hybrid DFT (HSE06) run on Ba3CrO6 in Cmc21, No. 36, carriers: electrons finished: smallest vertical energy difference, up to 5 eV, between the electron band and the next band near the conduction band edge in HSE06 = 0.00 eV
hybrid DFT (HSE06) run on diamond-cubic Ge in Fd-3m finished: smallest vertical energy difference, up to 5 eV, between the electron band and the next band near the conduction band edge in HSE06 = 2.21 eV
hybrid DFT (HSE06) run on HfSn2S4 in C2/m, No. 12 finished: smallest vertical energy difference, up to 5 eV, between the electron band and the next band near the conduction band edge in HSE06 = 0.71 eV, limited electron m*_DOS (HSE06) = 0.60 m0
hybrid DFT (HSE06) run on chalcopyrite BeSiAs2 in I-42d finished: smallest vertical energy difference, up to 5 eV, between the electron band and the next band near the conduction band edge in HSE06 = 0.00 eV
hybrid DFT (HSE06) run on chalcopyrite magnesium germanium diarsenide, carriers: electrons finished: smallest vertical energy difference, up to 5 eV, between the electron band and the next band near the conduction band edge in HSE06 = 0.22 eV